Crystal; Space group; System; Theory; Result
tetragonal CsPb2Cl5 (102) surface; -; top layer Pb, then 2 Cl; r2SCAN+rVV10; perpendicular relaxation of the outermost lead atoms away from the slab's central plane -0.26 angstrom
Sr2CuAg3Sn4; P-4m2; -; r2SCAN; "ε″ (interband, 3 eV) 12; ε″ (interband, 5 eV) 4.7"
Zn5Se3Te2; R3m; (11-20) surface, 4.1 Å film; vdW-DF; conduction band minimum below the vacuum level 2.81 eV
Ca2ZrSe4; Pbam; -; r2SCAN+rVV10; "vibrational Helmholtz free energy at 50 K 26 meV atom⁻¹; vibrational Helmholtz free energy at 100 K 21 meV atom⁻¹; vibrational Helmholtz free energy at 200 K 0.0 meV atom⁻¹; vibrational Helmholtz free energy at 298 K -34 meV atom⁻¹; vibrational Helmholtz free energy at 600 K -179 meV atom⁻¹; vibrational Helmholtz free energy at 1000 K -431 meV atom⁻¹"